DFT results

Crystal  Space group  Theory  Remark  Result
W3MoSe6S2  P3m1  r2SCAN+SOC  The undoped crystal's own electrons and holes change the coefficient by 10 μV/K or more up to 10¹⁸ per cm³ at 600 K and up to 10¹⁹ at 900 K, and the second set's often at heavier doping and lower temperature too. Those values, of which some even have their sign reversed, hang on the gap, and on giving electrons and holes the same relaxation time. r2SCAN usually makes a gap too narrow. HSE06 gives these bands a gap of 0.78 eV  intrinsic S at room temperature (DOS scattering model) -690 μV/K; intrinsic S at T = 600 K (DOS scattering model) -396 μV/K; intrinsic S at T = 900 K (DOS scattering model) -287 μV/K
Rb2PtTeSe  Imm2  HSE06  -  computed band gap E_g 1.9 eV
wolframite NiWO4  -  PBEsol+U  -  highest longitudinal-optic (LO) polar mode frequency 885 cm-1
La2Pt6AlB  I4mm  r2SCAN  -  unsigned quadrupole coupling constant (QCC) of Al 4.90 MHz; highest Al NQR frequency 1.47 MHz; zz component of the B electric-field-gradient tensor in its principal axis system -0.83 ×10²¹ V/m²; quadrupole asymmetry parameter for boron 0.00; unsigned quadrupole coupling constant (QCC) of B 0.816 MHz; highest B NQR frequency 0.408 MHz